| Compound | Space group | Theory | Color coordinate L* | CIELAB a* | CIELAB b* | C*ab |
|---|---|---|---|---|---|---|
| CaRh2Zn2B | P4/mmm | DFT-r2SCAN | 72 | 1 | 3 | 3 |
| tetragonal Al2Ni3Ti | No. 123 | DFT-r2SCAN | 70 | -4 | -3 | 5 |
| orthorhombic AlMg6Y | No. 38 | DFT-r2SCAN | 88 | 1 | 4 | 4 |
| ScCoNiIn | F-43m | DFT-r2SCAN | 77 | -4 | 10 | 11 |
| cubic NiCoMnSi | No. 216 | DFT-r2SCAN | 74 | -8 | 6 | 10 |
| orthorhombic In4AuPtBa2 | No. 38 | DFT-r2SCAN | 78 | -1 | 2 | 2 |
| tetragonal CuRh4Ti3 | No. 123 | DFT-r2SCAN | 78 | 0.00 | -4 | 4 |
| trigonal Rh2MgYSi2 | No. 164 | DFT-r2SCAN | 75 | -7 | 7 | 10 |
| Hf3Zr3ZnSb2 | P-62m | DFT-r2SCAN | 76 | -3 | 3 | 4 |
| Mg4Pd5Cu | P4/mmm | DFT-r2SCAN | 83 | 3 | 7 | 7 |
| orthorhombic AgY4Te3 | No. 65 | r2SCAN+rVV10 | 63 | 4 | 8 | 9 |
| tetragonal Au2Pd6Sc | No. 136 | DFT-r2SCAN | 78 | 2 | 3 | 3 |